First-principles data

LaAgMg4In in P4/mmm
functional: PBEsol+D3(BJ)
remark: doubtful: the cell and its end members may not have kept one structure
energy of mixing from LaAgIn5 and LaAgMg5 in the P4/mmm structure: -112.8 meV/atom